| compound | space group | case | theory | remark | result |
|---|---|---|---|---|---|
| RbSF<sub>5</sub> | Pnma, no. 62 | - | r2SCAN+rVV10, harmonic | - | phonon cut-off frequency from r2SCAN including dispersion interactions 784 cm-1; vibrational entropy at 298 K (dispersion-corrected r2SCAN) 198.1 J/(mol K); r2SCAN+vdW most imaginary phonon frequency (negative, or 0 if there are no imaginary modes) 0 cm-1 |
| WYBa<sub>3</sub>As<sub>5</sub> | P-1, no. 2 | - | PET-MAD, harmonic, at constant volume, on a structure that the potential relaxed and DFT didn't | - | lattice specific heat C<sub>v</sub> at 298 K (harmonic phonons, ML potential) 240 J/(mol K) |
| Fe<sub>2</sub>CaSi<sub>4</sub>O<sub>12</sub> | C2, no. 5 | - | r2SCAN+U | - | heat capacity at 50 K and constant volume 28 J/(mol K); heat capacity at 100 K and constant volume 104 J/(mol K); heat capacity at 200 K and constant volume 232 J/(mol K); heat capacity at 298 K and constant volume 310 J/(mol K); heat capacity at 600 K and constant volume 412 J/(mol K); heat capacity at 1000 K and constant volume 448 J/(mol K) |
| GaRh<sub>2</sub>Mo | I4/mmm, no. 139 | - | PBEsol+DMFT | - | γ<sub>el</sub> 12.188 mJ/(mol K²) |
| Pt<sub>2</sub>PdLa<sub>2</sub> | Immm, no. 71 | - | r²SCAN | - | hull distance 35 meV atom⁻¹; cohesion energy 5.76 eV/atom; electronic density of states at the Fermi level N(E<sub>F</sub>) 0.55 per eV per atom; Sommerfeld constant without mass enhancement 6.50 mJ/(mol K²); calculated density 11.13 g/cm^3; formation energy E<sub>f</sub> calculated with spin–orbit coupling (SOC) -1.064 eV/atom |
| TiPO<sub>4</sub>F | C2/c, no. 15 | - | r²SCAN | - | heat capacity at 50 K and constant volume 13.3 J/(mol K); heat capacity at 100 K and constant volume 42.7 J/(mol K); heat capacity at 200 K and constant volume 89.6 J/(mol K); heat capacity at 298 K and constant volume 116.2 J/(mol K); heat capacity at 600 K and constant volume 152.6 J/(mol K); heat capacity at 1000 K and constant volume 165.9 J/(mol K) |
| TiCa<sub>2</sub>O<sub>4</sub> | Fddd, no. 70 | - | r²SCAN | - | S<sub>vib</sub> at 50 K 7.0 J/(mol K); S<sub>vib</sub> at 100 K 31.5 J/(mol K); S<sub>vib</sub> at 200 K 91.0 J/(mol K); S<sub>vib</sub> at 298 K 140.0 J/(mol K); S<sub>vib</sub> at 600 K 245.7 J/(mol K); S<sub>vib</sub> at 1000 K 330.4 J/(mol K) |
| amorphous Mo50Nb32Ni18 | - | - | r²SCAN | a learned potential made the glass; some cells are partly ordered | vibrational entropy at 300 K 4.03 k_B per atom; zero-point vibrational energy (ZPVE) 30.9 meV atom⁻¹ |
| melt-quenched amorphous Te<sub>22.2</sub>O<sub>66.7</sub>Li<sub>2.8</sub>Nb<sub>8.3</sub> | - | - | r2SCAN+rVV10 | a learned potential made the glass | vibrational entropy at 300 K 2.73 k_B per atom; zero-point vibrational energy (ZPVE) 64.8 meV atom⁻¹ |
| CoPd2Pt | P4mm | - | r²SCAN | - | hull distance 5 meV atom⁻¹; cohesion energy 4.73 eV/atom; electronic density of states at the Fermi level N(E<sub>F</sub>) 0.87 per eV per atom; Sommerfeld constant without mass enhancement 8.24 mJ/(mol K²); calculated density 13.72 g/cm^3; formation energy E<sub>f</sub> calculated with spin–orbit coupling (SOC) -0.070 eV/atom |
| Fe<sub>8</sub>As | I4/mmm, no. 139 | - | r²SCAN | - | hull distance 84 meV atom⁻¹; cohesion energy 4.42 eV/atom; electronic density of states at the Fermi level N(E<sub>F</sub>) 0.61 per eV per atom; Sommerfeld constant without mass enhancement 13.05 mJ/(mol K²); calculated density 7.91 g/cm^3 |
| CaAs2O6 | P-31m | - | r²SCAN | - | lowest ω<sub>opt</sub>(Γ) (< 0 if imaginary) 197.8 cm-1; α<sub>V</sub>/3 (300 K) 6.132 ppm/K; mode-averaged Grüneisen parameter at T = 300 K 0.918; C<sub>p</sub>(300 K) 154.80 J/(mol K); entropy at 298.15 K 134.46 J/(mol K) |
| Cu<sub>3</sub>Ti<sub>3</sub>Sb<sub>4</sub> | P-3m1, no. 164 | - | PET-MAD, harmonic, at constant volume, on a structure that the potential relaxed and DFT didn't | - | lattice specific heat C<sub>v</sub> at 298 K (harmonic phonons, ML potential) 237 J/(mol K) |
| SrCr2C2 | I4/mmm | -0.5% biaxial strain in the (001) plane | PBEsol+DMFT | - | γ<sub>el</sub> 20.900 mJ/(mol K²) |
| UNpSbN2 | I4mm | - | r²SCAN | - | hull distance 0.0 meV atom⁻¹; cohesion energy 5.87 eV/atom; electronic density of states at the Fermi level N(E<sub>F</sub>) 0.10 per eV per atom; Sommerfeld constant without mass enhancement 1.15 mJ/(mol K²); calculated density 10.89 g/cm^3; formation energy E<sub>f</sub> calculated with spin–orbit coupling (SOC) -1.499 eV/atom |
| Sr2Ir2Ga3 | C2/m | - | r²SCAN | - | hull distance 24 meV atom⁻¹; cohesion energy 4.37 eV/atom; electronic density of states at the Fermi level N(E<sub>F</sub>) 0.42 per eV per atom; Sommerfeld constant without mass enhancement 6.93 mJ/(mol K²); calculated density 8.53 g/cm^3; formation energy E<sub>f</sub> calculated with spin–orbit coupling (SOC) -0.593 eV/atom |
| huntite-type thulium aluminum borate (TmAl3(BO3)4) | - | - | r²SCAN | - | heat capacity at 50 K and constant volume 22 J/(mol K); heat capacity at 100 K and constant volume 80 J/(mol K); heat capacity at 200 K and constant volume 204 J/(mol K); heat capacity at 298 K and constant volume 290 J/(mol K); heat capacity at 600 K and constant volume 412 J/(mol K); heat capacity at 1000 K and constant volume 462 J/(mol K) |
| MnCrZr | Pm, no. 6 | - | r²SCAN | - | hull distance 59 meV atom⁻¹; cohesion energy 4.16 eV/atom; electronic density of states at the Fermi level N(E<sub>F</sub>) 0.69 per eV per atom; Sommerfeld constant without mass enhancement 4.86 mJ/(mol K²); calculated density 6.60 g/cm^3 |
| PdSr<sub>3</sub>Ge<sub>3</sub> | C2/m, no. 12 | - | r²SCAN | - | hull distance 20 meV atom⁻¹; cohesion energy 3.75 eV/atom; electronic density of states at the Fermi level N(E<sub>F</sub>) 0.38 per eV per atom; Sommerfeld constant without mass enhancement 6.30 mJ/(mol K²); calculated density 5.23 g/cm^3 |
| Sc2ZrNi4Ge2Si2 | Immm | - | r²SCAN | - | hull distance 0.0 meV atom⁻¹; cohesion energy 5.35 eV/atom; electronic density of states at the Fermi level N(E<sub>F</sub>) 0.48 per eV per atom; Sommerfeld constant without mass enhancement 12.4 mJ/(mol K²); calculated density 6.47 g/cm^3 |
| SnInMg<sub>4</sub> | P4/mmm, no. 123 | - | r²SCAN | - | hull distance 38 meV atom⁻¹; cohesion energy 2.24 eV/atom; electronic density of states at the Fermi level N(E<sub>F</sub>) 0.28 per eV per atom; Sommerfeld constant without mass enhancement 3.96 mJ/(mol K²); calculated density 3.53 g/cm^3; formation energy E<sub>f</sub> calculated with spin–orbit coupling (SOC) -0.160 eV/atom |
| Sn<sub>3</sub>TiO<sub>8</sub> | Immm, no. 71 | element: Ti | PBEsol, harmonic, at constant volume | - | isochoric heat capacity at T = 298 K from harmonic lattice dynamics (DFT-PBEsol) 226 J/(mol K) |
| Co<sub>5</sub>NiTi | P4/mmm, no. 123 | - | PBEsol+DMFT | - | γ<sub>el</sub> 94.71 mJ/(mol K²) |
| SnZn<sub>2</sub>Rh<sub>5</sub>Y<sub>2</sub> | P4/mbm, no. 127 | - | r²SCAN | - | hull distance 0.0 meV atom⁻¹; cohesion energy 4.87 eV/atom; electronic density of states at the Fermi level N(E<sub>F</sub>) 0.51 per eV per atom; Sommerfeld constant without mass enhancement 12.0 mJ/(mol K²); calculated density 9.31 g/cm^3; formation energy E<sub>f</sub> calculated with spin–orbit coupling (SOC) -0.699 eV/atom |
| In<sub>4</sub>Zr<sub>3</sub>Sc | P4/mmm, no. 123 | - | r²SCAN | - | hull distance 0.0 meV atom⁻¹; cohesion energy 4.30 eV/atom; electronic density of states at the Fermi level N(E<sub>F</sub>) 0.56 per eV per atom; Sommerfeld constant without mass enhancement 10.64 mJ/(mol K²); calculated density 7.34 g/cm^3 |
| Fe<sub>13</sub>Ge<sub>3</sub> | Pm-3m, no. 221 | - | r2SCAN, harmonic | - | band-edge frequency ratio f<sub>upper</sub>/f<sub>lower</sub> of the first phononic bandgap calculated with r2SCAN (1 if no gap exists) 1; zero-point energy E<sub>ZP</sub> from r2SCAN phonons 37.3 meV atom⁻¹; vibrational contribution to the entropy at 298 K using the r²SCAN functional 461 J/(mol K) |
| Hf<sub>2</sub>Ge | P-62m, no. 189 | - | r²SCAN | - | hull distance 45 meV atom⁻¹; cohesion energy 6.21 eV/atom; electronic density of states at the Fermi level N(E<sub>F</sub>) 0.34 per eV per atom; Sommerfeld constant without mass enhancement 2.40 mJ/(mol K²); calculated density 12.25 g/cm^3; formation energy E<sub>f</sub> calculated with spin–orbit coupling (SOC) -0.674 eV/atom |
| Ga<sub>2</sub>Al<sub>2</sub>As<sub>3</sub>Bi | Cmm2, no. 35 | - | r²SCAN | - | lowest ω<sub>opt</sub>(Γ) (< 0 if imaginary) 61.91 cm-1; α<sub>V</sub>/3 (300 K) 5.361 ppm/K; mode-averaged Grüneisen parameter at T = 300 K 0.678; C<sub>p</sub>(300 K) 183.92 J/(mol K); entropy at 298.15 K 261.60 J/(mol K) |
| Cu<sub>2</sub>SrGeSe<sub>4</sub> | Ama2, no. 40 | - | r2SCAN, quasi-harmonic to first order, at constant pressure, with the electrons' part, if any | - | constant-pressure heat capacity C<sub>p</sub> at 300 K computed with the r2SCAN functional 194.4 J/(mol K) |
| Pt<sub>6</sub>PdNi<sub>2</sub> | C2/m, no. 12 | - | r²SCAN | - | hull distance 5 meV atom⁻¹; cohesion energy 5.37 eV/atom; electronic density of states at the Fermi level N(E<sub>F</sub>) 0.77 per eV per atom; Sommerfeld constant without mass enhancement 16.29 mJ/(mol K²); calculated density 17.74 g/cm^3; formation energy E<sub>f</sub> calculated with spin–orbit coupling (SOC) -0.084 eV/atom |
| Pd<sub>2</sub>YSi<sub>2</sub> | I4/mmm, no. 139 | - | r²SCAN | - | hull distance 0.0 meV atom⁻¹; cohesion energy 5.31 eV/atom; electronic density of states at the Fermi level N(E<sub>F</sub>) 0.42 per eV per atom; Sommerfeld constant without mass enhancement 5.00 mJ/(mol K²); calculated density 7.00 g/cm^3 |
| Sn<sub>3</sub>Zr<sub>5</sub>B | P6<sub>3</sub>/mcm, no. 193 | - | r²SCAN | - | mass-specific heat capacity at 300 K 0.259 J/(g K); electronic specific heat C<sub>el</sub> 3.6 J/(mol K) |